First-principles data

We ran r²SCAN on CsBi$_4$Te$_6$ (caesium bismuth telluride) (C2/m) and found that its conventional cell volume is 3364 Å³, its number of atoms in the cell is 88 and its volume per atom is 38.23 Å³.

We ran r²SCAN on Li2BaSb (P4/nmm) and found that its unit cell volume is 254.8 Å³ and its number of atoms in the cell is 8.